Computed values

[phonons alone in r2SCAN, at 300 K] alpha-diniobium carbide (Pnma, no. 62): electron mean free path λ at room temperature (r2SCAN, with any SOC correction) = 12.2 nm, phonon contribution to the electrical resistivity at room temperature at the r2SCAN level, with any spin-orbit coupling (SOC) correction included = 36.11 μΩ-cm
[phonons alone in r2SCAN, at 300 K] orthorhombic LaEr2Si4 (Immm, no. 71): electron mean free path λ at room temperature (r2SCAN, with any SOC correction) = 9.5 nm, phonon contribution to the electrical resistivity at room temperature = 31.33 μΩ-cm
[the Boltzmann equation for a metal (on r2SCAN's electron-phonon coupling, with PBEsol's spin-orbit correction)] tetragonal Zr3Te2 (I4/mmm, no. 139): electron mean free path λ at room temperature (r2SCAN, with any SOC correction) = 6.7 nm, phonon contribution to the electrical resistivity at room temperature at the r2SCAN level, with any spin-orbit coupling (SOC) correction included = 51.52 μΩ-cm, line resistivity at 8 nm linewidth and 300 K (square cross-section, r2SCAN with any spin-orbit coupling correction) = 56.4 μΩ-cm, r2SCAN Drude scattering time τ of electrons at room temperature, including any SOC correction = 11.2 fs, resistivity anisotropy ρ_max/ρ_min = 13.21, electrical resistivity due to phonon scattering at room temperature along the least resistive direction = 35.64 μΩ-cm
[phonons alone in r2SCAN, at 300 K] Ca4YScN4 (P3m1): electron mean free path λ at room temperature (r2SCAN, with any SOC correction) = 52.9 nm, phonon contribution to the electrical resistivity at room temperature at the r2SCAN level, with any spin-orbit coupling (SOC) correction included = 8.63 μΩ-cm
[phonons alone in r2SCAN, at 300 K] trigonal TiVGaN (P-3m1, no. 164): electron mean free path λ at room temperature (r2SCAN, with any SOC correction) = 6.2 nm, phonon contribution to the electrical resistivity at room temperature at the r2SCAN level, with any spin-orbit coupling (SOC) correction included = 26.58 μΩ-cm
[the Boltzmann equation for a metal (on r2SCAN's electron-phonon coupling, with PBEsol's spin-orbit correction)] orthorhombic Y3HfAs4 (Cmmm, no. 65): electron mean free path λ at room temperature (r2SCAN, with any SOC correction) = 12.9 nm, phonon contribution to the electrical resistivity at room temperature at the r2SCAN level, with any spin-orbit coupling (SOC) correction included = 19.86 μΩ-cm, line resistivity at 8 nm linewidth and 300 K (square cross-section, r2SCAN with any spin-orbit coupling correction) = 33.7 μΩ-cm, Drude transport lifetime τtr at room temperature = 15.5 fs, resistivity anisotropy ρ_max/ρ_min (r2SCAN, with any spin-orbit correction) = 1.13, phonon-limited resistivity at room temperature along the most conductive direction (r2SCAN, with any spin-orbit correction) = 18.44 μΩ-cm